| formula | space group | theory | result |
|---|---|---|---|
| rhombohedral MgS4Zn3 | R3m | r²SCAN | unit cell volume (hexagonal axes) 469.4 Å³; number of formula units Z 3 |
| trigonal As4GeTe4 | P-3m1 | r2SCAN+rVV10 | unit cell volume (9 atoms) 237.5 Å³ |
| rhombohedral ordered Hf0.8Zr0.2N | R-3m | PBEsol | unit cell volume (hexagonal axes, 30 atoms) 342.5 Å³; volume per atom 11.42 Å³ |
| NaLi5At6 | C2/m | r2SCAN+rVV10 | unit cell volume 729.4 Å³; number of atoms in the cell 24 |